Simulation summary

r²SCAN run on Sr2GeTcO6 (space group P63/mmc) finished: density = 6.17 g/cm³, energy above competing phases = 81 meV/atom, cohesive energy = 5.47 eV/atom
r²SCAN run on Sr2PtCu3 (space group P6/mmm) finished: density = 7.01 g/cm³, energy above competing phases = 63 meV/atom, cohesive energy = 3.79 eV/atom, states at Fermi level = 0.38 per eV per atom
r²SCAN run on OsVSb (space group F-43m) finished: density = 10.92 g/cm³, cohesive energy = 5.29 eV/atom
GGA-PBE run on BiBr3 (bismuth bromide) (space group P213) finished: density = 4.62 g/cm³, energy above competing phases = 74 meV/atom, cohesive energy = 2.37 eV/atom [lab value: BiBr3 (P21/c): density 5720 kg/m³ (298 K), cohesive energy 1.96 eV per atom (heats of formation)]